Computed values

* Pt$_{2}$PdCa$_{2}$ (Immm, no. 71): PBEsol + spin-orbit coupling ħω_max 30 meV
* Nb$_{3}$Si$_{2}$ (P4/mbm, no. 127): r²SCAN ħω_max 58 meV
* Pd$_{7}$ScSr$_{2}$P$_{3}$ (I$\bar{4}$m2, no. 119): r²SCAN ħω_max 41 meV
* Zr$_{3}$As (P4$_{2}$/n, no. 86): GGA-PBEsol ħω_max 32 meV
* Ta$_{2}$HfC$_{3}$ (Immm, no. 71): PBEsol + spin-orbit coupling ħω_max 87 meV
* PtYAs (P6$_{3}$/mmc, no. 194): r²SCAN ħω_max 31 meV
* LaMg3 (Fm-3m): r²SCAN ħω_max 29 meV
* C14 Laves phase Re$_{2}$Zr: r²SCAN ħω_max 30 meV